Computed values

Crystal & Symmetry & Functional & Formation energy from the elements [eV per atom] & observed \\
\hline
hexagonal Cu$_{3}$KS$_{2}$ & P6$_{3}$/mmc & HSE & -0.6 & - \\
CaSiO(OH)3Cl & P3 & r2SCAN+rVV10 & -2.0 & - \\
CaMnSi & P4/nmm & GGA-PBE & -0.4 & - \\
monoclinic Mn$_{3}$WB$_{4}$ & Pm & r²SCAN & -0.4 & - \\
tetragonal CdAgSb$_{3}$ & I4mm & LDA & 0.2 & - \\
MgBe5P4 & P21/c & r²SCAN & -0.4 & - \\
LuHfPb & P4/nmm & r²SCAN & -0.4 & - \\
orthorhombic C$_{5}$H$_{8}$N$_{2}$BrCl & Cmcm & r2SCAN+D4 & -0.1 & - \\
LaTeI & Pmmn & r2SCAN+rVV10 & -1.8 & - \\
orthorhombic ZnNH & Pca2$_{1}$ & rev-vdW-DF2 & -0.1 & - \\
YInZn2Si2N6 & P1 & revPBE & -0.8 & - \\
tetragonal SnZrBa$_{2}$O$_{6}$ & P4/mmm & rSCAN & -3.1 & - \\
AcTeSe & P21/c & r²SCAN & -1.9 & - \\
orthorhombic Hf$_{2}$SrBaO$_{6}$ & Cmmm & MACE-MPA-0 (machine-learned potential) & -3.5 & - \\
TiCd & P4/nmm & GGA-PBEsol & -0.1 & - \\
hexagonal MoW$_{2}$C$_{3}$ & P6$_{3}$/mmc & r²SCAN & -0.1 & - \\
hexagonal PtCo & P6$_{3}$/mmc & GGA-PBE & 0.0 & PtCo (P4/mmm): formation enthalpy -26.8 kJ/mol (ordered) \\
monoclinic Ag$_{2}$GeS$_{3}$ & Cc & r²SCAN & -0.3 & Ag2GeS3 (Cmc21): formation enthalpy -198 kJ/mol, or -0.342 eV/atom (298 K, EMF) \\
triclinic HfFe$_{2}$LuO$_{6}$ & P1 & r2SCAN+U & -2.8 & - \\
rhombohedral U$_{2}$CN & R$\bar{3}$m & r²SCAN & -0.9 & - \\
rhombohedral Li$_{4}$H$_{3}$ & R$\bar{3}$m & rev-vdW-DF2 & -0.4 & - \\
tetragonal Ca$_{2}$C$_{2}$S & P4/nmm & r²SCAN & -1.1 & - \\
Tl2TiO3 & P-1 & r²SCAN & -2.0 & - \\
Ba(N3)2 & C2/m & HSE & -0.1 & Ba(N3)2 (P21/m): formation enthalpy -5.3 kcal/mol \\
monoclinic Mn$_{5}$Na$_{2}$Cl$_{12}$ & P2/m & r2SCAN+U+rVV10 & -1.7 & - \\
monoclinic Cu$_{2}$Rb$_{3}$Ge$_{2}$Cl$_{13}$ & Cm & r2SCAN+rVV10 & -1.4 & - \\
cubic AlCsO$_{2}$ & Fd$\bar{3}$m & r2SCAN+rVV10 & -2.8 & - \\
CdSO4 & #88 & r²SCAN & -1.5 & CdSO4 (Pmn21): formation enthalpy -933.5 kJ/mol (298 K) \\
tetragonal WTiGe$_{2}$ & P4mm & r²SCAN & -0.1 & - \\
rhombohedral Bi$_{2}$Au$_{3}$NaCs$_{2}$ & R3m & r2SCAN+rVV10 & -0.4 & - \\
orthorhombic HgTl$_{2}$I$_{4}$ & Ama2 & r2SCAN+rVV10 & -0.6 & - \\
trigonal Hf$_{9}$Mg$_{4}$Li$_{2}$N$_{14}$ & P$\bar{3}$m1 & r2SCAN+rVV10 & -1.8 & - \\